| Compound | Symmetry | experiment | Functional | Remark | Enthalpy of formation [eV/atom] |
|---|---|---|---|---|---|
| monoclinic SrBi$_{2}$F$_{8}$ | C2/m | - | r2SCAN meta-GGA | - | -3.04 |
| monoclinic BaCo$_{2}$RuO$_{5}$ | Cm | - | r2SCAN+U | - | -1.69 |
| trigonal ZnHg$_{2}$SeTe$_{2}$ | P3m1 | - | DFT-LDA | - | -0.20 |
| orthorhombic LaGa$_{3}$Ge | Cmcm | - | r2SCAN meta-GGA | - | -0.46 |
| tetragonal ZrZnGe$_{2}$ | P4/nmm | - | r2SCAN meta-GGA | - | -0.47 |
| cubic Mg$_{2}$CoH$_{4}$ | Fd$\bar{3}$m | - | r2SCAN meta-GGA | - | 0.12 |
| rhombohedral Ga$_{4}$Al$_{3}$Sb$_{4}$As$_{3}$ | R3m | - | r2SCAN+rVV10+SOC | doubtful: it includes the strain energy of another functional's geometry | -0.32 |
| triclinic MgPd$_{7}$Pt$_{4}$ | P$\bar{1}$ | - | r2SCAN meta-GGA | - | -0.21 |
| Li2AgPbF8 | Cmmm | - | r2SCAN meta-GGA | - | -2.25 |
| rhombohedral NaBO$_{2}$ | R$\bar{3}$c | formation enthalpy = -977 kJ/mol (298.15 K) | vdW-DF3-opt2 | - | -2.39 |
| tetragonal SrCuPdGa$_{2}$ | I$\bar{4}$m2 | - | GGA-PBEsol | - | -0.49 |
| tetragonal TiCuGeSi | P4/nmm | - | r2SCAN meta-GGA | - | -0.37 |
| Ra3Sb2O8 | R-3m | - | r2SCAN meta-GGA | - | -2.27 |
| orthorhombic Er$_{3}$Ir$_{3}$Ga$_{8}$ | Immm | - | r2SCAN meta-GGA | - | -0.74 |
| alpha-ScO(OH) | - | ScO(OH) (orthorhombic): formation enthalpy = -1093.3 kJ/mol (298 K) | r2SCAN meta-GGA | - | -2.82 |
| orthorhombic CsTmZnTe$_{3}$ | Cmcm | - | r2SCANh | - | -1.35 |